Simulation summary

tetragonal MgP₂ (I4₁22) / derived from AMSET without the carriers' screening of phonons (r2SCAN's bands fitted to HSE06's, with spin-orbit coupling), and from the phonons' Boltzmann equation (r2SCAN) / maximum n-type thermoelectric figure of merit at 600 K (κ_L scaled from 300 K): 0.131
orthorhombic BaHgCdSb₂ (Pnma), temperature: 300 / derived from AMSET without the carriers' screening of phonons (r2SCAN's bands fitted to HSE06's, with spin-orbit coupling), and from the phonons' Boltzmann equation (r2SCAN+rVV10) / maximum n-type thermoelectric figure of merit at 600 K (κ_L scaled from 300 K): 1.10